Calculated properties

Formula; Space group; Theory; Result
Ga2 Ni1 Ru1 Sr1; I-4m2, tetragonal; DFT (r2SCAN); "nearest neighbours (Ni–Ga) 2.41 Å; nearest neighbours (Ru–Ga) 2.41 Å; nearest neighbours (Sr–Ga) 3.34 Å"
Ca1 Cl6 Li1 Pu1; P-31c, trigonal; r2SCAN+rVV10; "distance to the next valence band of its spin 0.00 eV; distance to the valence top of the other spin 2.30 eV"